{"formula": "ordered Hf0.75Zr0.25O2", "sg": "Amm2", "xc": "GGA-PBEsol", "unit cell volume (24 atoms) [Å³]": 260.8, "volume per atom [Å³]": 10.87}
{"formula": "KFe2F6", "sg": "P-31c", "xc": "r²SCAN+U", "unit cell volume [Å³]": 283.7, "number of formula units Z": 2, "volume per atom [Å³]": 15.76}
{"formula": "Si3Ge2C3", "sg": "Cmm2", "xc": "GGA-PBE", "unit cell volume (16 atoms) [Å³]": 218.1}
{"formula": "As1 Cd1 Ge2 Hg1 P3", "sg": "P1", "xc": "MACE-MPA-0 (machine-learned potential)", "unit cell volume (8 atoms) [Å³]": 190.1}
{"formula": "CuBe2Al4", "sg": "Cmcm", "xc": "r²SCAN", "unit cell volume (28 atoms) [Å³]": 367.1}
{"formula": "Bi1 In1 S2", "sg": "R-3m", "xc": "HSE06", "unit cell volume (hexagonal axes, 12 atoms) [Å³]": 317.8}
{"formula": "In1 K1 Se2", "sg": "P-3m1", "xc": "vdW-DF3-opt1", "unit cell volume [Å³]": 106.4, "number of formula units Z": 1, "volume per atom [Å³]": 26.61}
{"formula": "CeAl2AmO6", "sg": "Imm2", "xc": "r²SCAN+U", "unit cell volume (Z = 2) [Å³]": 213.2}
{"formula": "Ag4 Cu1 Pd1", "sg": "Pmmm", "xc": "GGA-PBEsol", "unit cell volume (6 atoms) [Å³]": 92.49}
{"formula": "W2OsN", "sg": "P-6m2", "xc": "r²SCAN", "unit cell volume [Å³]": 50.24, "number of formula units Z": 1}
{"formula": "Ag3 O13 W4", "sg": "I4/mmm", "xc": "r²SCAN", "unit cell volume [Å³]": 494.4, "number of atoms in the cell": 40}
{"formula": "Ca5 Ge10 Y4", "sg": "Pm", "xc": "r²SCAN", "unit cell volume [Å³]": 889.6, "number of atoms in the cell": 38}
{"formula": "Cl1 H1 O1 Sr1", "sg": "C2/m", "xc": "GGA-PBEsol", "unit cell volume [Å³]": 290.6, "number of formula units Z": 4}
{"formula": "Ca1 O9 V4", "sg": "P4/n", "xc": "HSE06", "unit cell volume (28 atoms) [Å³]": 352.8}
{"formula": "Nb2 Re2 S5 Te3", "sg": "P3m1", "xc": "rev-vdW-DF2", "unit cell volume [Å³]": 245.0, "number of formula units Z": 1}
{"formula": "ordered Ba0.25Ca0.75S", "sg": "Cmmm", "xc": "GGA-PBEsol", "unit cell volume [Å³]": 398.3, "number of atoms in the cell": 16}
{"formula": "Ge1 S2", "sg": "I-42d", "xc": "HSE06", "unit cell volume (Z = 4) [Å³]": 296.1}
{"formula": "InAl4As2Sb3", "sg": "Cm", "xc": "r²SCAN", "unit cell volume [Å³]": 556.4, "number of atoms in the cell": 20, "volume per atom [Å³]": 27.82}
{"formula": "Cd4As2Br3", "sg": "Pa-3", "xc": "r²SCAN0", "unit cell volume (Z = 8) [Å³]": 2062}
{"formula": "Ge1 Mn2 Nb3", "sg": "I41/amd", "xc": "r²SCAN", "unit cell volume [Å³]": 752.6, "number of formula units Z": 8}
{"formula": "SrCaMg4Sb4", "sg": "C2/m", "xc": "PET-OMAD-S (machine-learned potential)", "unit cell volume [Å³]": 572.8, "number of formula units Z": 2}
{"formula": "Fe1 Li1 Mn1 O4", "sg": "Imma", "xc": "GGA-PBE", "unit cell volume [Å³]": 273.8, "number of atoms in the cell": 28, "volume per atom [Å³]": 9.780}
{"formula": "Ge", "sg": "I4/mmm", "xc": "PET-MAD-S 1.6 (machine-learned potential)", "unit cell volume (8 atoms) [Å³]": 195.2, "volume per atom [Å³]": 24.39}
{"formula": "Al1 In1 S3", "sg": "Cm", "xc": "GGA-PBEsol", "unit cell volume [Å³]": 412.9, "number of formula units Z": 4, "volume per atom [Å³]": 20.64}
{"formula": "Zn2N", "sg": "R-3m", "xc": "r²SCAN", "unit cell volume (hexagonal axes) [Å³]": 266.4, "number of atoms in the cell": 18, "volume per atom [Å³]": 14.80}
{"formula": "Mo4 Nb3 Ta4 V1 W4", "sg": "Amm2", "xc": "GGA-PBEsol", "unit cell volume (32 atoms) [Å³]": 516.9}
{"formula": "Mg31BeSe31S", "sg": "Cm", "xc": "HSEsol", "unit cell volume [Å³]": 3260, "number of atoms in the cell": 128}
{"formula": "W3Re", "sg": "Pm-3n", "xc": "r²SCAN", "unit cell volume (Z = 2) [Å³]": 126.0, "volume per atom [Å³]": 15.75}
{"formula": "K2NiF4-type Cs2CdCl4", "xc": "GGA-PBE", "unit cell volume (Z = 2) [Å³]": 495.0}
{"formula": "GdIrO3", "sg": "I4/mmm", "xc": "r²SCAN", "unit cell volume [Å³]": 267.0, "number of formula units Z": 4}
{"formula": "C1 Ca1 N1 Sb1", "sg": "R3m", "xc": "GGA-PBEsol", "unit cell volume (hexagonal axes, Z = 3) [Å³]": 271.9}
{"formula": "Ho2 Sb3 Te1", "sg": "P4mm", "xc": "r²SCAN+rVV10", "unit cell volume (6 atoms) [Å³]": 163.8}